We ran DFT-r2SCAN on Zn4Se3S (#215) and found that its largest squared electromechanical coupling factor for thickness-shear vibration is 0.0 %, its maximum clamped-film piezoelectric constant e_31,f is 0.03 C/m2 and its maximum piezoelectric energy-harvesting figure of merit (FOM) is 0 GPa.
When CaMg2WN4 (#31) is calculated with DFT-r2SCAN, the largest squared electromechanical coupling factor for thickness-shear vibration is 13.9 %, the maximum clamped-film piezoelectric constant e_31,f is 1.35 C/m2 and the maximum piezoelectric energy-harvesting figure of merit (FOM) is 17.6 GPa.
We ran r2SCAN+rVV10 and r2SCAN on La2Se2S (#36) and found that its largest squared electromechanical coupling factor for thickness-shear vibration is 2.9 %, its maximum clamped-film piezoelectric constant e_31,f is 0.62 C/m2 and its maximum piezoelectric energy-harvesting figure of merit (FOM) is 2.3 GPa.
When IrPS (#198) is calculated with DFT-r2SCAN, the largest squared electromechanical coupling factor for thickness-shear vibration is 0.0 %, the maximum clamped-film piezoelectric constant e_31,f is 0.10 C/m2 and the maximum piezoelectric energy-harvesting figure of merit (FOM) is 0.08 GPa.
We ran r2SCAN+U and HSE06 on LiNbO3-type nickel titanate and found that its largest squared electromechanical coupling factor for thickness-shear vibration is 23.8 %, its maximum clamped-film piezoelectric constant e_31,f is 2.27 C/m2 and its maximum piezoelectric energy-harvesting figure of merit (FOM) is 23.1 GPa.
When SrGeTeO6 (#149) is calculated with DFT-r2SCAN, the largest squared electromechanical coupling factor for thickness-shear vibration is 0.2 %, the maximum clamped-film piezoelectric constant e_31,f is 0.15 C/m2 and the maximum piezoelectric energy-harvesting figure of merit (FOM) is 0.2 GPa.
We ran r2SCAN+rVV10 and r2SCAN on Ga3AlSe4 (#186) and found that its largest squared electromechanical coupling factor for thickness-shear vibration is 0.2 %, its maximum clamped-film piezoelectric constant e_31,f is 0.05 C/m2 and its maximum piezoelectric energy-harvesting figure of merit (FOM) is 0.05 GPa.
We ran DFT-r2SCAN on MgZnO2 (#33) and found that its largest squared electromechanical coupling factor for thickness-shear vibration is 20.9 %, its maximum clamped-film piezoelectric constant e_31,f is 1.44 C/m2 and its maximum piezoelectric energy-harvesting figure of merit (FOM) is 26.2 GPa.
When SrCl2·6H2O (#150) is calculated with r2SCAN+rVV10 and r2SCAN, the largest squared electromechanical coupling factor for thickness-shear vibration is 0.0 %, the maximum clamped-film piezoelectric constant e_31,f is 0.02 C/m2 and the maximum piezoelectric energy-harvesting figure of merit (FOM) is 0.01 GPa.
We ran r2SCAN+rVV10 and r2SCAN on HgCd3S4 (#31) and found that its largest squared electromechanical coupling factor for thickness-shear vibration is 7.0 %, its maximum clamped-film piezoelectric constant e_31,f is 0.59 C/m2 and its maximum piezoelectric energy-harvesting figure of merit (FOM) is 3.4 GPa.
When chalcopyrite MgSnAs2 (I-42d) is calculated with r2SCAN+rVV10 and r2SCAN, the largest squared electromechanical coupling factor for thickness-shear vibration is 0.2 %, the maximum clamped-film piezoelectric constant e_31,f is 0.09 C/m2 and the maximum piezoelectric energy-harvesting figure of merit (FOM) is 0.1 GPa.
When AgCu3In4Te8 (P1) is calculated with r2SCAN+rVV10 and r2SCAN, the largest squared electromechanical coupling factor for thickness-shear vibration is 0.1 %, the maximum clamped-film piezoelectric constant e_31,f is 0.05 C/m2 and the maximum piezoelectric energy-harvesting figure of merit (FOM) is 0.02 GPa.